Calculated properties

When Ta<sub>4</sub>CSe<sub>5</sub> in C2/m is calculated with r²SCAN, the colour CIELAB (L*) is 72, the colour CIELAB (a*) is 2, the colour CIELAB (b*) is 2 and the colour CIELAB (C*) is 3.